Simulation summary

Calculations on K2SICl3Br2 (space group Fmm2, no. 42) with PBEsol yield a lowest q = 0 optical phonon frequency ν_opt (minus sign if imaginary) of -36.67 cm⁻¹, a direction-averaged optical dielectric constant of 4.923 and a long-wavelength index of refraction (isotropic average) of 2.219. Calculations on MoPd3 (space group I4/mmm, no. 139) with MACE-MPA-0 (machine-learned potential) yield a lowest q = 0 optical phonon frequency ν_opt (minus sign if imaginary) of 96.61 cm⁻¹. With rVV10, we obtain for HfSnPtSe6 (space group R3) (-1.2% biaxial strain in the (0001) plane) a lowest q = 0 optical phonon frequency ν_opt (minus sign if imaginary) of -30.92 cm⁻¹. With HSE06, we obtain for Ni3In2Bi (space group P6/mmm, no. 191) a lowest q = 0 optical phonon frequency ν_opt (minus sign if imaginary) of 39.63 cm⁻¹. With HSE06, we obtain for AlB2-type TiB2 (space group P6/mmm, no. 191) (+1.2% (10-10) biaxial strain) a lowest q = 0 optical phonon frequency ν_opt (minus sign if imaginary) of 513.1 cm⁻¹. With vdW-DF3-opt2, we obtain for Ba2BiH (space group P4/nmm, no. 129) a lowest q = 0 optical phonon frequency ν_opt (minus sign if imaginary) of 39.20 cm⁻¹. With PET-MAD-S 1.6 (machine-learned potential), we obtain for HgInPTe (space group R3m, no. 160) (+3% (10-10) biaxial strain) a lowest q = 0 optical phonon frequency ν_opt (minus sign if imaginary) of 34.17 cm⁻¹. With PBEsol, we obtain for InSnI2Br (space group Cm, no. 8) a lowest q = 0 optical phonon frequency ν_opt (minus sign if imaginary) of 15.08 cm⁻¹. Calculations on AgCuCdSnSeS3 (space group P1, no. 1) (under biaxial strain of +3% in the (010) plane, other dimensions fixed) with PBEsol yield a lowest q = 0 optical phonon frequency ν_opt (minus sign if imaginary) of 49.02 cm⁻¹. Calculations on NbNiCo4 (space group F-43m, no. 216) (in the unit cell of NbIrCo4) with PBEsol yield a lowest q = 0 optical phonon frequency ν_opt (minus sign if imaginary) of 79.83 cm⁻¹. Calculations on Sc6WO12 (space group R-3) (+3.6% shear strain between [1-100] and [0001]) with SevenNet-0 (machine-learned potential) yield a lowest q = 0 optical phonon frequency ν_opt (minus sign if imaginary) of 128.4 cm⁻¹. With PBEsol, we obtain for Pb5SnTe6 (space group C2/m, no. 12) a lowest q = 0 optical phonon frequency ν_opt (minus sign if imaginary) of 34.75 cm⁻¹, an average lattice thermal conductivity at 300 K of 1.778 W/(m K) and an average κ_L at 300 K (isotopically pure) of 1.782 W/(m K).